First-principles data

We ran r²SCAN on ordered Mg₀.₅Cd₀.₅Te in P4̄m2 and found that its unit cell volume (4 atoms) is 138.0 Å³.

When C₂H₇ClN₄S in P2₁/c is calculated with r2SCAN+rVV10, the unit-cell volume (Z = 4) is 621.0 Å³.

When ZrHf₂CN₂ in Fmm2 is calculated with PET-OMAD-S (machine-learned potential), the cell volume is 283.1 Å³ and the number of atoms in the cell is 24.

When Pr₃CBr₅ in C2/m is calculated with r2SCANh, the cell volume V is 1116 Å³ and the number of formula units Z is 4.